Simulation summary

At the r²SCAN level, Y5Mg4Pd2 in Pbam shows a unit cell volume of 555.3 Å³ and a number of atoms in the cell of 22.
According to DFT-LDA, Sr4SSe3 in P4/mmm has a unit cell volume of 224.1 Å³ and a number of formula units Z of 1.
At the vdW-DF2 level, TiReSe2Te2 in C2/m shows a unit cell volume (Z = 4) of 647.0 Å³.
At the r²SCAN level, Y2NiSi2 in C2/m shows a unit cell volume (Z = 4) of 378.4 Å³ and a volume per atom of 18.92 Å³.
At the r2SCAN+rVV10 level, La3GaP4 in P21/m shows a unit cell volume (80 atoms) of 1954 Å³ and a volume per atom of 24.43 Å³.
According to bond-order (force field), Cd2SeTe in P3m1 has a unit cell volume of 122.7 Å³ and a number of formula units Z of 1.
According to r2SCAN+D4, Ca2AuP in R3m has a unit cell volume (hexagonal axes, 12 atoms) of 320.9 Å³ and a volume per atom of 26.74 Å³.
At the rigid-ion Morse (force field) level, SrO in P63/mmc shows a unit cell volume of 68.67 Å³ and a number of formula units Z of 2.
According to r²SCAN, MgZnHg2S4 in I-42m has a unit cell volume of 374.5 Å³, a number of formula units Z of 2 and a volume per atom of 23.41 Å³.
At the GGA-PBEsol level, In2GaAlP4 in P-4m2 shows a unit cell volume of 181.2 Å³, a number of atoms in the cell of 8 and a volume per atom of 22.66 Å³.
At the HSE level, NbWTi4Si2C8 in Pm shows a unit cell volume of 197.4 Å³ and a number of formula units Z of 1.
At the r²SCAN level, SrMgSn in P63/mmc shows a unit cell volume (6 atoms) of 183.3 Å³.